{"compound": "AuGaHg2S4", "space_group": "I-42m", "method": "HSE", "unit cell volume (16 atoms) [Å³]": 376.4}
{"compound": "B2CoFe4Si", "space_group": "I4/mcm", "method": "r²SCAN", "unit cell volume [Å³]": 310.4, "number of formula units Z": 4}
{"compound": "Cd2P2Sr2Te", "space_group": "R-3m", "method": "r²SCAN+rVV10", "unit cell volume (hexagonal axes, 21 atoms) [Å³]": 569.9}
{"compound": "CaCu3Si", "space_group": "I4mm", "method": "r²SCAN", "unit cell volume [Å³]": 162.0, "number of formula units Z": 2}